Calculated properties

Q: What does PET-OMAD-S (machine-learned potential) give for BaCu2S2 (barium copper sulfide) (I4_1/amd, No. 141) ((001)-plane biaxial strain: -3%)?
A: The E_strain is 10.18 meV atom⁻¹ and the half-trace of the in-plane stress tensor (compression negative) is -2.466 GPa.